Calculated properties

* monoclinic GaAl2In3P6 in C2/m, No. 12: WC electronic density of states near the Fermi level (within about 0.4 eV) 0.455 states/eV per atom
* tetragonal BiSn4Sb5 in I4/mmm, No. 139: r2SCAN+rVV10 DOS at the Fermi level (SOC included) 0.45 per eV per atom